tetragonal FeSn4 in P4/mmm by r2SCAN → unit cell volume (5 atoms) 120.9 Å³
Na4NiPdAs4 in C2/m by PBEsol → unit cell volume 425.3 Å³, number of atoms in the cell 20, volume per atom 21.27 Å³
hexagonal TaMoN2 in P-6m2 by PET-OMAD-S (machine-learned potential) → unit cell volume (Z = 1) 41.05 Å³
monoclinic K2WO2F4 in C2/m by r2SCAN → unit cell volume (18 atoms) 271.8 Å³, volume per atom 15.10 Å³
orthorhombic NiB (nickel monoboride) in Cmcm by PBEsol → unit cell volume (8 atoms) 62.87 Å³
HfZr2TiN2 in Pm by PBEsol → unit cell volume 87.83 Å³, number of formula units Z 1
triclinic Sr8P5F in P1 by r2SCAN+rVV10 → unit cell volume 392.3 Å³, number of formula units Z 1
tetragonal IrAl3 in P42/mnm by r2SCAN → unit cell volume 274.1 Å³, number of formula units Z 4